Calculated properties

beryllium carbonate (space group Ama2, no. 40) by PBE0 → cell volume (60 atoms) 613.2 Å³
CuGa7Ti8O28 (space group P1, no. 1) by HSE → cell volume (44 atoms) 556.6 Å³, volume per atom 12.65 Å³
VFeNiIr (space group Pmmm, no. 47) by r²SCAN → cell volume (4 atoms) 49.64 Å³
CaPrPd6 (space group P4/mmm, no. 123) by r²SCAN → cell volume 568.0 Å³, number of formula units Z 4
In2Ga2N3Sb (space group Amm2, no. 38) by r²SCAN → cell volume (Z = 2) 279.6 Å³, volume per atom 17.47 Å³
V3WRh6 (space group P21/m, no. 11) by r²SCAN → cell volume 275.4 Å³, number of atoms in the cell 20
Li2Pd (space group I4/mcm, no. 140) by r²SCAN → cell volume 197.3 Å³, number of atoms in the cell 12
CaCo2O4 (space group I41/a, no. 88) by r2SCAN+U → cell volume (Z = 4) 309.4 Å³, volume per atom 11.05 Å³
Sc7ThN8 (space group Fm-3m, no. 225) by r²SCAN → cell volume (Z = 4) 785.9 Å³, volume per atom 12.28 Å³
SrSbAsO6 (space group P-31m, no. 162) by r²SCAN → cell volume 244.1 Å³, number of atoms in the cell 18
MoCo3Ge4 (space group R3, no. 146) by MACE-MPA-0 (machine-learned potential) → cell volume (hexagonal axes, Z = 3) 320.1 Å³
NaLiSe (space group R-3m) by r²SCAN → cell volume (hexagonal axes) 369.5 Å³, number of formula units Z 6, volume per atom 20.53 Å³